formula & space group & case & functional & remark & result \\
\hline
In2NpI4Br2 & C2/m & - & r2SCAN+U & - & modulus of the Np atomic spin moment with SO coupling 2.90 μB \\
FePt3Ni4 & Immm & - & mBEEF & - & near-Fermi-level density of states (DOS, window half-width ≈ 0.2 eV) 0.799 states/eV per atom; spin polarization around the Fermi energy -70.72 %; largest on-site spin moment 3.374 μB \\
AgSnVO5 & C2/c & negative charge carriers (e⁻) & r2SCAN+SOC & - & absolute Seebeck coefficient S(T = 900 K) at doping level N = 1e+18 cm⁻³ -669 uV/K; absolute Seebeck coefficient S(T = 900 K) at doping level N = 1e+19 cm⁻³ -471 uV/K; absolute Seebeck coefficient S(T = 900 K) at doping level N = 1e+20 cm⁻³ -276 uV/K; absolute Seebeck coefficient S(T = 900 K) at doping level N = 1e+21 cm⁻³ -100 uV/K \\
Pd8CuSi2 & Immm & - & r²SCAN & - & average net Bader charge per Pd atom -0.23 e; average net Bader charge per Cu atom 0.26 e; average net Bader charge per Si atom 0.79 e \\
BaWO4 & P21/m & Se substituting for O (site 2 of 3), 1 in 16 & LDA & - & calculated widest band gap in the vicinity of the Fermi level 2.102 eV; calculated energy gap between occupied and unoccupied states 2.102 eV \\
Li2CuN & Pnma & - & r²SCAN & - & electron DOS effective mass 0.29 m₀; 300 K effective density of conduction-band states NC 3.9e+18 cm⁻³; energy separation to the next conduction band 0.92 eV; hole effective mass 2.0 m₀; density-of-states mass md* for holes 4.9 m₀; effective density of states in the valence band at 300 K 2.7e+20 cm⁻³ \\
L12 TiAl3 & Pm-3m & +4.5% shear strain between [110] and [001] & HSEsol & - & near-Fermi-level density of states (DOS, window half-width ≈ 0.2 eV) 0.490 states/eV per atom; ⟨vF⟩ 5.709 10⁵ m/s; strain energy per atom 7.994 meV per atom; τ_shear 3.992 GPa \\
AuSn5P4 & I4/mmm & - & r²SCAN & - & intensity reflection coefficient at 450 nm 70 %; intensity reflection coefficient at 550 nm 68 %; intensity reflection coefficient at 633 nm 70 %; intensity reflection coefficient at 650 nm 70 % \\
Pd5AuIn6 & Cmmm & - & r²SCAN & - & volume 17.8 Å³ per atom \\
O-terminated diamond(001) covered by TaNi3 & - & - & r2SCAN with HSE06 band edges & this method failed its lab check & n-type Schottky barrier height 3.19 eV; p-type Schottky barrier height 2.10 eV \\
SrSnS3 & Pnma & sulfur-on-tin antisite defect (S_{Sn}) & r2SCAN with HSE06 band edges & further charges may be stable & (0/+2) level relative to the valence band maximum 0.94 eV; (0/+2) level's depth below the conduction band minimum 0.67 eV \\
Ti4In2BN & P-3m1 & - & r²SCAN & - & B 2p orbital occupancy per atom 2.7; centre of gravity of the occupied B 2p states with respect to the Fermi energy -1.94 eV; N 2p orbital occupancy per atom 4.1; centre of gravity of the occupied N 2p states with respect to the Fermi energy -5.54 eV \\
Zn2GeTe4 & I-42m & uniaxial [100] strain of -0.75% & MACE-MPA-0+D3(BJ) (machine-learned potential) & - & wavenumber of the lowest-lying optical phonon at the Brillouin zone centre (negative if imaginary) 51.77 cm-1 \\
magnesium germanium diphosphide (MgGeP2) & I-42d & interstitial hydrogen atom (H_{i}), growth conditions most conducive to defect formation & r2SCAN with HSE06 band edges & - & formation energy (charge +1, Fermi level at VBM) 0.45 eV; formation energy (charge 0, Fermi level at VBM) 2.22 eV; formation energy (charge -1, Fermi level at VBM) 3.44 eV \\
BaTi2F10 & C2/c & niobium dopant on a titanium site (Nb_{Ti}) & r2SCAN with HSE06 band edges & further charges may be stable & (0/+1) level relative to the valence band maximum 5.16 eV \\
CuGe2Sb3 & Cm & - & HSE06 & - & near-Fermi-level density of states (DOS, window half-width ≈ 0.4 eV) 0.104 states/eV per atom \\
InGa2Al & Pmmm & - & PBEsol & - & enthalpy of formation 0.04 eV/atom \\
PtP2S6 & C2 & 300 K & r2SCAN+rVV10 & - & κL along a 16 W/(m·K); lattice thermal conductivity along the b axis 15 W/(m·K); κ_lat (c axis) 3.5 W/(m·K) \\
LiGaSSe & I212121 & - & r²SCAN & - & reciprocal of the direction-averaged inverse hole effective mass 0.576 m₀; frequency of the highest optical mode at Γ in the computed cell 361.0 cm-1 \\
SrAs & P-62m & 300 K & r2SCAN+rVV10 & - & median MFP of heat-carrying phonons 27 nm; median group velocity of heat-carrying phonons 2.2 km/s; median heat-carrier lifetime 12 ps \\
PoBiBr & P3m1 & uniaxial [11-20] strain of +2% & rev-vdW-DF2 & - & photon energy at which the absorption coefficient reaches 10 μm⁻¹ 1.540 eV; reflectance (589 nm) 49.07 %; index of refraction at 589 nm 4.973; optical constant k at λ = 589 nm 1.839; index of refraction at 193 nm 0.738; optical constant k at λ = 193 nm 0.844 \\
CoPt2Ni3 & Cm & (010) slab, thickness t = 6.6 Å & r²SCAN & - & net magnetization 0.95 Bohr magnetons per atom \\
Y4C2F & Imma & - & r²SCAN & - & stiffness matrix element C44 71.8 GPa; stiffness matrix element C55 62.5 GPa; stiffness matrix element C66 36.9 GPa \\
Na3Nd2YTe6 & C2/m & - & r2SCAN+rVV10 & 4f levels left out & energy above the convex hull 2 meV per atom; mass density 5.20 g/cm^3; formation enthalpy with spin-orbit coupling -1.563 eV/atom \\
Ni8Ir2Zn & C2/m & - & r²SCAN & - & stiffness matrix element C11 379 GPa; stiffness matrix element C12 181 GPa; stiffness matrix element C13 116 GPa; stiffness matrix element C22 315 GPa; stiffness matrix element C23 180 GPa; stiffness matrix element C33 382 GPa \\
Ag2GaAlS4 & I-4 & - & r²SCAN & - & bulk modulus 69 GPa \\
orthorhombic zinc tantalate & - & 300 K & r²SCAN & - & frequency at which the normalised accumulated lattice thermal conductivity reaches 50% 55 cm-1; frequency at which the normalised accumulated lattice thermal conductivity reaches 90% 231 cm-1 \\
HfZrCoNi & Amm2 & - & r²SCAN & - & shortest Co–Ni distance 2.64 angstrom; shortest Hf–Ni distance 2.66 angstrom; shortest Zr–Co distance 2.66 angstrom \\
Ca2Ni3Al9 & C2/c & - & r²SCAN & - & calculated E_gap 0.00 eV \\
CuAlGeSe4 & I-4 & - & r²SCAN & - & optical permittivity ε_opt 8.27; lattice contribution to the permittivity ε_latt 2.16; optical index n 2.88; birefringence magnitude 0.080; below-gap reflectance 0.234; αel 27.7 Å³ per formula unit \\
Ga3AlN4 & P-43m & N on Al's site & r2SCAN with HSE06 band edges & - & emission linewidth at 300 K for hole capture by the 0 charge state 0.66 eV \\
Ag2O3(110) on top of AgYTe2(101) & - & - & r2SCAN+rVV10 & - & ideal work of separation 3.80 J/m²; shortest interatomic distance across the interface 1.89 angstrom; dipole potential step across the interface 1.34 eV \\